At the r2SCAN+rVV10 level, Ta2Te3 in P21/m shows a G of 25.7 GPa, a Young's modulus of elasticity of 63.0 GPa, a Poisson coefficient of 0.23, a ρ of 9.42 g/cc, a bulk modulus B of 28.2 GPa and an AU of 4.6. At the r²SCAN level, Y₃ScGe₂C in Immm shows a G of 62.4 GPa, a Young's modulus of elasticity of 151 GPa, a Poisson coefficient of 0.21, a ρ of 4.99 g/cc, a bulk modulus B of 85.7 GPa and an AU of 0.26. According to r²SCAN, Sc3ZrRu4 in R-3m has a G of 69.7 GPa, a Young's modulus of elasticity of 183 GPa, a Poisson coefficient of 0.31, a ρ of 7.93 g/cc, a bulk modulus B of 163 GPa and an AU of 0.50. According to r²SCAN, Mg8Ag2In in Imm2 has a G of 21.6 GPa, a Young's modulus of elasticity of 56.6 GPa, a Poisson coefficient of 0.31, a ρ of 3.76 g/cc, a bulk modulus B of 48.7 GPa and an AU of 0.62. At the r2SCAN+rVV10 level, Ni(IO3)2·2H2O in Pbca shows a G of 17.0 GPa, a Young's modulus of elasticity of 42.6 GPa, a Poisson coefficient of 0.25, a ρ of 4.18 g/cc, a bulk modulus B of 27.9 GPa and an AU of 0.47. As measured, it has a density of 4.01 g/cm³ (β, 298 K, pycnometry in toluene). At the r²SCAN level, MgSiF6 in R-3 shows a G of 45 GPa and a Young's modulus of elasticity of 93 GPa. At the r²SCAN level, Sr₄Zn₂GaSi₅ in P-6m2 shows a G of 38.2 GPa, a Young's modulus of elasticity of 93.2 GPa, a Poisson coefficient of 0.22, a ρ of 4.04 g/cc, a bulk modulus B of 54.4 GPa and an AU of 0.12. According to r²SCAN, Zr₁₀Al₃Sb₃ in Fmm2 has a G of 59 GPa and a Young's modulus of elasticity of 152 GPa.